Computed values

At the r2SCAN+rVV10 level, a C18H28Cl4N4O10S2Zn(100) slab in P-1 (top layer H, then H (out of CH2), half a layer of H, C, CH (out of CH2) and H) shows a directionally averaged tensile surface stress of 0.1 N/m.